[DFT (r2SCAN)] VCoPt (Cmcm): DOS at the Fermi level = 0.90 per eV per atom
[DFT (r2SCAN)] Sc2CAs (P63/mmc): DOS at the Fermi level = 0.24 per eV per atom